Computed values

TlAgSb<sub>2</sub>Te<sub>4</sub> (space group R-3m), temperature: 600 by PET-OMAD, anharmonic (SCPH), on a structure that the potential relaxed and DFT didn't -> S<sub>vib</sub> (600 K, SCPH, MLIP) 548.0 J/(mol K), SCPH stabilisation temperature with a machine-learned force field 0.0 K, MLIP-based SCPH anharmonicity σ at T = 600 K excluding zero-point fluctuations 0.49